## C$_3$H$_5$AgOS$_2$ in P2$_1$/c
r2SCAN+rVV10 results
phonon entropy S$_{ph}$(50 K): 28 J/(mol K)
phonon entropy S$_{ph}$(100 K): 70 J/(mol K)
phonon entropy S$_{ph}$(200 K): 138 J/(mol K)
phonon entropy S$_{ph}$(298 K): 190 J/(mol K)
phonon entropy S$_{ph}$(600 K): 310 J/(mol K)
phonon entropy S$_{ph}$(1000 K): 424 J/(mol K)

## La$_3$ZnAl$_3$ in C2/m
DFT-r2SCAN results
hull distance: 41 meV atom⁻¹
cohesive energy of the solid: 3.87 eV per atom
electronic DOS g(E$_F$): 0.60 per eV per atom
unrenormalized Sommerfeld coefficient γ$_0$: 9.94 mJ/(mol K²)
theoretical density: 4.99 g/cc